Simulation summary

At the r²SCAN level, orthorhombic Ni2RhGe (space group Fmmm, No. 69) shows a magnetisation of 0.24 T and a spin polarisation at Fermi level of -55 %. According to r²SCAN, triclinic KAu(IO3)4 (space group P1, No. 1) has a formation energy of -0.46 eV/atom. According to revPBE0, monoclinic Cs2PbZn2S4 (space group C2/m, No. 12) has a calculated band gap of 3.10 eV. According to r2SCAN+rVV10, TiMnTe4 (space group P-3m1) (at 1 GPa) has a change in volume of -3.141 %.